Simulation summary

crystal & space group & method & result \\
\hline
ZrMnNi$_4$ intermetallic & F-43m & r2SCAN meta-GGA & unit cell volume (24 atoms) 307.2 Å³ \\
CdIn intermetallic & Fd-3m & DFT (PBEsol) & unit cell volume (Z = 8) 381.3 Å³ \\